DFT results

compound, symmetry, case, functional, result
Mg4ZnTe5, "R3m, no. 160", "temperature: 300, grain: 1", r2SCAN+rVV10, lattice thermal conductivity along c at 300 K by the Boltzmann equation in r2SCAN 7.61 W/(m K)
Zr3GeO8, I-42m, "temperature: 300, grain: 1", r2SCAN meta-GGA, lattice thermal conductivity along c at 300 K by the Boltzmann equation in r2SCAN 3.95 W/(m K)
Mg3ZnSe4, "Pmn2_1, no. 31", temperature: 300, r2SCAN meta-GGA, lattice thermal conductivity along c at 300 K by the Boltzmann equation in r2SCAN 12.66 W/(m K)
Cu3Au3Nb2Se8, "R3m, no. 160", temperature: 300, r2SCAN meta-GGA, lattice thermal conductivity along c at 300 K by the Boltzmann equation in r2SCAN 0.60 W/(m K)
BeGa2SnN4, "I-42m, no. 121", temperature: 300, r2SCAN+rVV10, lattice thermal conductivity along c at 300 K by the Boltzmann equation in r2SCAN 45.67 W/(m K); rise in the lattice thermal conductivity in r2SCAN with dispersion forces at 300 K with one isotope of each element 11.5 %
stannite-type Cu2CdGeTe4, -, temperature: 300, r2SCAN meta-GGA, lattice thermal conductivity along c at 300 K by the Boltzmann equation in r2SCAN 4.60 W/(m K)
CuGa3As2Te2, "C2, no. 5", temperature: 300, r2SCAN meta-GGA, lattice thermal conductivity along c at 300 K by the Boltzmann equation in r2SCAN 11.43 W/(m K)